First-principles data

GGA-PBEsol run on (010)-oriented InAl2As3 surface (Pmn2_1, orthorhombic), d_slab = 12.4 Å finished: surface electron affinity = 4.17 eV
HSE run on MgCd7Te8 (F-43m), (100) surface, ending in half a plane of Cd over 4 Te, from the bulk band edges finished: surface electron affinity = 3.86 eV